Computed values

1. LaPtCu (P6_3/mmc): r²SCAN, harmonic, at constant volume Cv (r2SCAN, harmonic, T = 298 K) 72.9 J/(mol K)
2. Bi2ZnPdO6 (P21/c): r²SCAN, harmonic, at constant volume Cv (r2SCAN, harmonic, T = 298 K) 206 J/(mol K)
3. TmTe2 (P4/nmm): r²SCAN+rVV10, harmonic, at constant volume Cv (r2SCAN, harmonic, T = 298 K) 73.5 J/(mol K)
4. RbK2Ag3Bi2 (R-3m), element: Rb: r²SCAN, harmonic, at constant volume Cv (r2SCAN, harmonic, T = 298 K) 196.8 J/(mol K)
5. LaPtSb (F-43m), element: Pt: r²SCAN, harmonic, at constant volume Cv (r2SCAN, harmonic, T = 298 K) 73.2 J/(mol K)
6. AlSbO4 (P2/c): r²SCAN, harmonic, at constant volume Cv (r2SCAN, harmonic, T = 298 K) 100.8 J/(mol K)
7. Cd4B6O13 (I-43m), element: Cd: r²SCAN, harmonic, at constant volume Cv (r2SCAN, harmonic, T = 298 K) 336 J/(mol K)
8. CsCdP (P-6m2): r²SCAN, harmonic, at constant volume Cv (r2SCAN, harmonic, T = 298 K) 71.7 J/(mol K)
9. LiBC (P6_3/mmc): r²SCAN, harmonic, at constant volume Cv (r2SCAN, harmonic, T = 298 K) 39.0 J/(mol K)
10. NaBO2 (R-3c), element: Na: r²SCAN, harmonic, at constant volume Cv (r2SCAN, harmonic, T = 298 K) 64.4 J/(mol K) [experimental value: heat capacity 65.96 J/(mol K) (298.15 K)]
11. ThSi2-type YSi2 (I41/amd): r²SCAN+rVV10, harmonic, at constant volume Cv (r2SCAN, harmonic, T = 298 K) 67.2 J/(mol K)
12. BaAgO2 (P4/mmm): r²SCAN, harmonic, at constant volume Cv (r2SCAN, harmonic, T = 298 K) 90.4 J/(mol K)
13. Zn3Al (I4/mmm): r²SCAN+rVV10, harmonic, at constant volume Cv (r2SCAN, harmonic, T = 298 K) 95.2 J/(mol K)
14. LuPt (Pm-3m): r²SCAN, harmonic, at constant volume Cv (r2SCAN, harmonic, T = 298 K) 49.2 J/(mol K)
15. TlRhSn2S6 (C2/m): r²SCAN+rVV10, harmonic, at constant volume Cv (r2SCAN, harmonic, T = 298 K) 226 J/(mol K)
16. Ti2O3(C2O4) (C2/m): r²SCAN+rVV10, harmonic, at constant volume Cv (r2SCAN, harmonic, T = 298 K) 174 J/(mol K)
17. HgAu2Se2 (C2/m): r²SCAN+rVV10, harmonic, at constant volume Cv (r2SCAN, harmonic, T = 298 K) 120.0 J/(mol K)
18. Ca2ScNbO6 (R3): r²SCAN, harmonic, at constant volume Cv (r2SCAN, harmonic, T = 298 K) 196 J/(mol K)
19. NaGaO2 (I-42d): r²SCAN, harmonic, at constant volume Cv (r2SCAN, harmonic, T = 298 K) 78.0 J/(mol K)
20. CaCu3Zn2 (P6/mmm): r²SCAN, harmonic, at constant volume Cv (r2SCAN, harmonic, T = 298 K) 142.8 J/(mol K)
21. Cs2SrBr2Cl2 (I4/mmm): r²SCAN+rVV10, harmonic, at constant volume Cv (r2SCAN, harmonic, T = 298 K) 170.8 J/(mol K)
22. LiLaSb (F-43m): r²SCAN, harmonic, at constant volume Cv (r2SCAN, harmonic, T = 298 K) 69.0 J/(mol K)
23. Pb2Bi2HgTe5 (P-3m1): r²SCAN+rVV10, harmonic, at constant volume Cv (r2SCAN, harmonic, T = 298 K) 247 J/(mol K)
24. Li3Cu2SbO6 (C2/c): r²SCAN, harmonic, at constant volume Cv (r2SCAN, harmonic, T = 298 K) 233 J/(mol K)